Simulation summary

Calculations on Ag2GeSiTe4 (Fmm2) with HSE06 with spin–orbit coupling yield an equilibrium electron-hole pair density of the undoped crystal at 300 K of 1.8e+15 cm⁻³, an equilibrium electron-hole pair density of the undoped crystal at 600 K of 3.1e+17 cm⁻³ and an equilibrium electron-hole pair density of the undoped crystal at 900 K of 2.6e+18 cm⁻³.
Calculations on CuInSeS (Cc) with HSE06 with spin–orbit coupling yield an equilibrium electron-hole pair density of the undoped crystal at 600 K of 1.4e+15 cm⁻³ and an equilibrium electron-hole pair density of the undoped crystal at 900 K of 7.1e+16 cm⁻³.
With r2SCAN with spin–orbit coupling, we obtain for BiMgO3 (P21/c) an equilibrium electron-hole pair density of the undoped crystal at 900 K of 3e+16 cm⁻³.
Calculations on the hafnium titanium nitride HfTi2N4 (Cmcm) with HSE06 with spin–orbit coupling yield an equilibrium electron-hole pair density of the undoped crystal at 300 K of 7e+19 cm⁻³, an equilibrium electron-hole pair density of the undoped crystal at 600 K of 9.7e+19 cm⁻³ and an equilibrium electron-hole pair density of the undoped crystal at 900 K of 1.3e+20 cm⁻³.
Calculations on perovskite BiSrO3 with r2SCAN with spin–orbit coupling (remark: The undoped crystal's own electrons and holes change the coefficient by 10 μV/K or more up to 10¹⁸ per cm³ at 600 K and up to 10¹⁹ at 900 K, and the second set's often at heavier doping and lower temperature too. Those values, of which some even have their sign reversed, hang on the gap, and on giving electrons and holes the same relaxation time. r2SCAN usually makes a gap too narrow. HSE06 gives these bands a gap of 1.06 eV) yield an equilibrium electron-hole pair density of the undoped crystal at 600 K of 2.5e+17 cm⁻³ and an equilibrium electron-hole pair density of the undoped crystal at 900 K of 3.6e+18 cm⁻³.
With r2SCAN with spin–orbit coupling, we obtain for alpha-AuSe (C2/m) (remark: The undoped crystal's own electrons and holes change the coefficient by 10 μV/K or more up to 10²¹ per cm³ at 300 K, up to 10²¹ at 600 K and up to 10²¹ at 900 K, and the second set's often at heavier doping and lower temperature too. Those values, of which some even have their sign reversed, hang on the overlap, and on giving electrons and holes the same relaxation time. r2SCAN can close a real gap. HSE06 gives these bands no gap) an equilibrium electron-hole pair density of the undoped crystal at 300 K of 4e+20 cm⁻³, an equilibrium electron-hole pair density of the undoped crystal at 600 K of 4.3e+20 cm⁻³ and an equilibrium electron-hole pair density of the undoped crystal at 900 K of 4.7e+20 cm⁻³.
With r2SCAN with spin–orbit coupling, we obtain for CaB6 (Pm-3m) (remark: The undoped crystal's own electrons and holes change the coefficient by 10 μV/K or more up to 10²⁰ per cm³ at 300 K, up to 10²⁰ at 600 K and up to 10²⁰ at 900 K, and the second set's often at heavier doping and lower temperature too. Those values hang on the overlap, and on giving electrons and holes the same relaxation time. r2SCAN can close a real gap. HSE06 gives these bands a gap of 0.37 eV) an equilibrium electron-hole pair density of the undoped crystal at 300 K of 2.7e+19 cm⁻³, an equilibrium electron-hole pair density of the undoped crystal at 600 K of 5.6e+19 cm⁻³ and an equilibrium electron-hole pair density of the undoped crystal at 900 K of 9.6e+19 cm⁻³.
With HSE06 with spin–orbit coupling, we obtain for gold monosulfide (C2/m) an equilibrium electron-hole pair density of the undoped crystal at 600 K of 5.2e+15 cm⁻³ and an equilibrium electron-hole pair density of the undoped crystal at 900 K of 2.6e+17 cm⁻³.